{"compound": "Ca2SnGeCl8", "space_group": "P-1, No. 2", "method": "LDA", "remark": "doubtful: it includes the strain energy of another functional's geometry", "energy of mixing from CaSnCl4 and CaGeCl4 in the C2/m structure [meV/atom]": 2.603}